Computed values

Q: What does HSE06 give for Al on Si's site next to a vacancy of Si in 3C-SiC [F-43m] (remark: Al_Si–v_Si(0) can rearrange into a lower defect; Al_Si–v_Si can rearrange into a lower defect; Al_Si(0) may not be converged; v_Si can rearrange into a lower defect)?
A: The complex binding energy (> 0 is attractive) for neutral defects is 0.34 eV.

Task: estimate the r2SCAN+rVV10 result for Bi3AlS6 [Cmc21].
Answer: average Bi Bader charge 1.44 e, average Al Bader charge 2.34 e and average S Bader charge -1.11 e

Q: What does r²SCAN give for Ca5YPt6 [Cmmm]?
A: The C_abs/V of a small sphere in water (400–700 nm) is 30 μm²/μm³ and the C_abs/V of a small sphere in water (700–1350 nm) is 3.3 μm²/μm³.

Q: What does r2SCAN+rVV10 give for NaH2AsO4·H2O(101) surface [#11] (top layer a half layer of H, then 2 O)?
A: The displacement of surface hydrogen atoms away from the middle of the slab is 0.00 Å.

Q: What does AM05 give for Ag1 F4 Sc1(010) surface [#14] (12.9 Å slab) (remark: doubtful: it includes the strain energy of another functional's geometry)?
A: The surface energy per unit area is 0.55 J m⁻².

Q: What does r2SCAN shifted to the HSE06 gap give for K2 Mo3 O12 Zn2 [#14]?
A: The refractive index at 589 nm at 28° to the c axis is 1.90, the index of refraction for b-polarized light (589 nm) is 1.91 and the n(589 nm) at 47° from the a axis is 1.92.

Task: estimate the r2SCAN+U result for Ca1 Cu1 Mg30 O32 [#123].
Answer: principal component of the electric field gradient at the calcium site 2.33 ×10²¹ V/m², electric field gradient asymmetry η at the calcium nucleus 0.00, magnitude of CQ(Ca) 2.30 MHz, highest nuclear quadrupole resonance frequency of calcium 0.493 MHz, principal component of the electric field gradient at the copper site 22.2 ×10²¹ V/m² and electric field gradient asymmetry η at the copper nucleus 0.00

Task: estimate the r²SCAN result for Mg12 Sr1 [#139].
Answer: modulus of rigidity (G) 24.8 GPa, elastic modulus (E) 60.4 GPa, Poisson's coefficient ν 0.22, crystal density 1.95 g/cm^3, modulus of hydrostatic compression 35.6 GPa and AU 0.18

Task: estimate the r2SCAN+rVV10 with HSE06 band edges result for Pt(001) on SrO-ended SrTiO3(001) (cubic perovskite structure).
Answer: n-type Schottky barrier 1.33 eV

Task: estimate the r2SCAN + spin-orbit coupling result for holes in rhombohedral Bi [R-3m] (remark: The undoped crystal's own electrons and holes change the coefficient by 10 μV/K or more up to 10¹⁹ per cm³ at 300 K, up to 10²⁰ at 600 K and up to 10²⁰ at 900 K, and the second set's often at heavier doping and lower temperature too. Those values, of which some even have their sign reversed, hang on the overlap, and on giving electrons and holes the same relaxation time. r2SCAN can close a real gap. HSE06 gives these bands no gap).
Answer: Seebeck coefficient (1e+18 cm⁻³ doping, 900 K) -10 uV/K, Seebeck coefficient (1e+19 cm⁻³ doping, 900 K) 1 uV/K, Seebeck coefficient (1e+20 cm⁻³ doping, 900 K) 109 uV/K and Seebeck coefficient (1e+21 cm⁻³ doping, 900 K) 148 uV/K

Q: What does HSE06 give for glassy As43Sb9Se48 (remark: a learned potential made the glass)?
A: The calculated Eg excluding tail states is 2.010 eV.

Task: estimate the r2SCAN shifted to the HSE06 gap result for Ba1 Mo1 N3 [#12].
Answer: n (λ = 589 nm, E nearly ⊥ bc) 3.66, index of refraction for b-polarized light (589 nm) 2.46 and refractive index at 589 nm at 4° to the c axis 3.06

Q: What does r²SCAN give for C4H7ClN2Na2O4S [#74]?
A: The r2SCAN Eg w/o SOC is 3.15 eV.

Task: estimate the r2SCAN+rVV10 result for Cr1 P3 Sr3 [#64].
Answer: Cr 3d orbital occupancy per atom 5.0, centre of gravity of the occupied Cr 3d states with respect to the top of the valence band -2.20 eV, P 3p orbital occupancy per atom 4.6 and centre of gravity of the occupied P 3p states with respect to the top of the valence band -2.09 eV

Task: estimate the r²SCAN result for S3 Se1 Zn4(11-20) surface [#160] (top layer S3 Se1 Zn4, then S3 Se1 Zn4, from the bulk band edges).
Answer: E_vac − E_CBM 3.79 eV

Task: estimate the r2SCAN+U result for NiSnSbO6 [C2/c].
Answer: formation energy from the elements -1.40 eV atom⁻¹